Simulation summary

a CdO(110) slab (space group I4/mcm, #140) (10.8 Å thick film) was studied in PBEsol, where its surface energy equals 0.66 J m-2. As measured, CdO (Fm-3m) has a mean surface energy of 0.5 J/m² (rough surface enthalpy from heat of dissolution of powder, heat of solution calorimetry).

Within GW (G0W0@r²SCAN), RhBiS (space group P2_13, #198) is found to have a quasiparticle renormalization factor Z at the VBM of 0.75 and a renormalisation factor Z at the conduction-band minimum of 0.74.

Al5IrTa2 (space group C2/m, #12) was studied in PET-OMat-S (machine-learned potential), where its minimum optical phonon frequency ω_min at the Γ point (imaginary modes negative) equals -60.15 cm^-1.

Within r2SCAN, a Pb2OSe(001) slab (space group P2_1/m, #11) is found to have a surface energy of 0.13 J m-2.

Within r2SCAN, GaCs3O3 (space group C2/m, #12) is found to have a hole mass 11° off [101] of 10 m₀, a hole mass 8° off [10−1] of 14 m₀ and a hole effective mass along b of 17 m₀.

Within r²SCAN+rVV10, Bi2Sr4Sb (space group I-42d, #122) is found to have a λ at the reflectance dip of 400 nm and a dip reflectance of 32 %.

Within r2SCAN, AlAu2Ba (space group P6_3/mmc, #194) is found to have an average Bader volume per Ba atom of 29.0 Å3, an average Bader volume per Au atom of 30.9 Å3 and an average Bader volume per Al atom of 12.3 Å3.

RuZr6Ge2 (space group P-62m, #189) was studied in r2SCAN, where its absorptive part of the interband relative permittivity at 3 eV equals 15 and its absorptive part of the interband relative permittivity at 5 eV equals 11.

Within r2SCAN, Au2ZrSc (space group P4/mmm, #123) is found to have an unsigned quadrupole coupling constant (QCC) of Zr of 5.35 MHz and a Zr NQR frequency ν_NQR (highest line) of 1.61 MHz.

AgPdBa2 (space group P2_1/m, #11) was studied in r2SCAN, where its optical reflectivity R at 450 nm equals 40 %, its optical reflectivity R at 550 nm equals 45 %, its optical reflectivity R at 633 nm equals 44 % and its optical reflectivity R at 650 nm equals 45 %.

Within HSE06, Al3PtRhRu (space group Amm2, #38) (+1.5% biaxial strain parallel to (001)) is found to have a calculated energy gap of 0.00 eV.

Within r2SCAN, Ag2Pd9Mo (space group P4/mmm, #123) is found to have an optical reflectivity R at 450 nm of 64 %, an optical reflectivity R at 550 nm of 65 %, an optical reflectivity R at 633 nm of 65 % and an optical reflectivity R at 650 nm of 66 %.

SnCd2K2Te4 (space group C2/m, #12) was studied in r²SCAN+rVV10, where its hole effective mass along b equals 0.31 m₀ and its c-axis hole effective mass equals 0.56 m₀.

Within r²SCAN+rVV10 with HSE06 band edges, Im-3m Nb(110) on I-42d CuGaS2(103), fit 4 (remark: this method failed a lab check: a barrier's change between two metals on one substrate) is found to have a Φ_Bn of 1.21 eV and a Φ_Bp of 0.975 eV.

Within r²SCAN+rVV10, Sn2SrS3 (space group P2_1/c, #14) is found to have an energy above the ground-state hull of 52 meV atom⁻¹, a cohesion energy of 4.15 eV per atom, a ρ of 4.51 g/cm³ and a SOC-corrected formation energy of -1.123 eV per atom.

a Tl (10-10)/SrSiO3 (11-1) junction was studied in r²SCAN+rVV10, where its shortest interatomic distance across the interface equals 2.66 Å and its potential step due to the interface dipole equals 0.05 eV.

Within r2SCAN, ZnTiS3O12 (space group R3c, #161) is found to have an energy above the ground-state hull of 0.0 meV atom⁻¹, a cohesion energy of 4.67 eV per atom and a ρ of 2.89 g/cm³.

CdK2O2 (space group I4/mmm, #139) was studied in M11, where its calculated lowest direct band-gap energy E_dir equals 8.005 eV.

FeInB2O6 (space group R-3, #148) was studied in HSE06, where its high-frequency dielectric constant equals 3.78, its RI equals 1.94, its birefringence equals 0.109, its normal-incidence reflectivity from ε_∞ equals 0.103 and its electronic contribution to the polarizability equals 11.2 Å³ per formula unit.

ordered Zn0.5Cd0.5O (space group P4/mmm, #123) (under uniaxial strain of +2.4% in the [001] direction) was studied in r2SCAN, where its density of states within about 0.2 eV of the Fermi energy equals 0.042 states/eV per atom, its strain energy equals 2.769 meV atom⁻¹ and its uniaxial stress (tension positive) equals 3.136 GPa.

HfTiSe2Te2 (space group Pm) (on the lattice of HfZrSe2Te2) was studied in r²SCAN+D3(BJ), where its minimum optical phonon frequency ω_min at the Γ point (imaginary modes negative) equals 62.25 cm^-1.

ZnCaAs (space group C2/m, #12) was studied in r2SCAN, where its second-order elastic constant C46 equals -6.0 GPa.

Within B1WC, Na3HF2 (space group P-3m1, #164) is found to have a calculated lowest direct band-gap energy E_dir of 6.459 eV.

Ag2GeSe2S (space group Cmc2_1, #36) was studied in r²SCAN with spin–orbit coupling (remark: The undoped crystal's own electrons and holes change the coefficient by 10 μV/K or more up to 10¹⁸ per cm³ at 600 K and up to 10¹⁹ at 900 K, and the second set's often at heavier doping and lower temperature too. Those values, of which some even have their sign reversed, hang on the gap, and on giving electrons and holes the same relaxation time. r2SCAN usually makes a gap too narrow. HSE06 gives these bands a gap of 1.05 eV), where its ratio of a-axis electrical conductivity to relaxation time at 300 K without doping equals 0.00013 ×10¹⁸ per Ω m s, its ratio of a-axis electrical conductivity to relaxation time at 600 K without doping equals 0.034 ×10¹⁸ per Ω m s, its ratio of a-axis electrical conductivity to relaxation time at 900 K without doping equals 0.27 ×10¹⁸ per Ω m s, its relaxation-time-normalized electrical conductivity of the undoped crystal parallel to the b axis at 300 K equals 0.00011 ×10¹⁸ per Ω m s, its relaxation-time-normalized electrical conductivity of the undoped crystal parallel to the b axis at 600 K equals 0.032 ×10¹⁸ per Ω m s and its relaxation-time-normalized electrical conductivity of the undoped crystal parallel to the b axis at 900 K equals 0.25 ×10¹⁸ per Ω m s.

Within r²SCAN+U, CrNaCs2F6 (space group R-3m, #166) is found to have a lattice vibrational free energy at 50 K of 42 meV atom⁻¹, a lattice vibrational free energy at 100 K of 38 meV atom⁻¹, a lattice vibrational free energy at 200 K of 21 meV atom⁻¹, a lattice vibrational free energy at 298 K of -5 meV atom⁻¹, a lattice vibrational free energy at 600 K of -128 meV atom⁻¹ and a lattice vibrational free energy at 1000 K of -348 meV atom⁻¹.

Within r2SCAN, PtNiTi2Ge2 (space group Pm, #6) is found to have an effective electron mass at 2° to the a direction of 0.95 m₀, an electron effective mass along the b axis of 1.4 m₀ and an electron effective mass along a direction 2° from the reciprocal axis c* of 5.6 m₀.

Within r2SCAN, RhCa2O3 (space group Immm, #71) is found to have a magnetic ordering temperature in the mean-field approximation of 794 K, a Curie–Weiss temperature of 794 K and an energy span of the magnon dispersion of 1150 meV.

Al5CoMo (space group P4/mmm, #123) was studied in PBEsol, where its minimum optical phonon frequency ω_min at the Γ point (imaginary modes negative) equals 157.3 cm^-1.

Within r²SCAN with HSE06 band edges, Nb on Zr's site in HfZr3O8 (space group I-42m) (site 4d at 0 0.5 0.25) is found to have a number of unpaired electrons in the +1 charge state of 0.00, a number of unpaired electrons in the 0 charge state of 1 and a number of unpaired electrons in the -1 charge state of 2.

Sc8As4Se3 (space group C2/m) was studied in r2SCAN, where its incompressibility equals 82 GPa.

Within r²SCAN with HSE06 band edges, a Ga_S center in GaAgS2 (space group Pna2_1, #33) (lattice site 4a (0.1 0.14 0.61), growth environment most favourable for its incorporation) (remark: further charges may be stable) is found to have a formation energy at the VBM for charge state +3 of 0.47 eV, a formation energy at the VBM for charge state +1 of 1.48 eV, a formation energy at the VBM for charge state 0 of 2.79 eV, a formation energy at the VBM for charge state -1 of 4.73 eV and a formation energy at the VBM for charge state -2 of 7.51 eV.

Within r²SCAN+U, MnInO4B (space group Pnma, #62) is found to have a ρ of 5.15 g/cm³ and an E_compound − E_competing phases of -2 meV atom⁻¹.